Computed values

HfSn2S6 (space group C2/m, No. 12) was studied in r²SCAN+D3(BJ), where its hole mass (harmonic mean over directions) equals 0.755 m_e.

Within DFT (LDA), ZrS2IBr (space group P-1) is found to have a hole mass (harmonic mean over directions) of 1.915 m_e.

Rb2TeCl4Br2 (space group I4/mmm, No. 139) was studied in GLLB-SC, where its hole mass (harmonic mean over directions) equals 1.546 m_e.

Within DFT-r2SCAN, CaI2 (space group Pnma, No. 62) is found to have a hole mass (harmonic mean over directions) of 1.276 m_e, a shear modulus (Hill average) of 7.17 GPa, a Young's modulus (Hill average) of 18.15 GPa, a Poisson's ratio (Hill average) of 0.265 and a longitudinal speed of sound in a polycrystal of 2.418 km/s.

Within DFT-PBEsol, K2ZnCdF6 (space group P4/mmm, No. 123) ((1,1) superlattice) (remark: doubtful) is found to have a hole mass (harmonic mean over directions) of 0.875 m_e.

PN2Cl5 (space group P1) was studied in HSE06+D3(BJ) (remark: doubtful), where its hole mass (harmonic mean over directions) equals 5.705 m_e.

Within DFT-r2SCAN, Zn2TiSe2S2 (space group Fmm2, No. 42) is found to have a hole mass (harmonic mean over directions) of 0.721 m_e.

Within BLYP, Mg4ZnSe5 (space group I-4m2, No. 119) is found to have a hole mass (harmonic mean over directions) of 0.529 m_e.